DFT results

With r2SCAN, we obtain for the (01-12) surface of WTeO6 in R-3 (ending in half a plane of O over 2 O and WTe) an outer atoms move out from slab middle (O) of 0.05 Å. With r2SCAN, we obtain for ZrPd$_2$Cd in Fm-3m a colour CIELAB (L*) of 68, a colour CIELAB (a*) of -3, a colour CIELAB (b*) of -1 and a colour CIELAB (C*) of 3.